Sr2AuZn (space group P21/m); r2SCAN; ⟨dNN⟩ (Au site, 2-fold coordination) 2.678 Å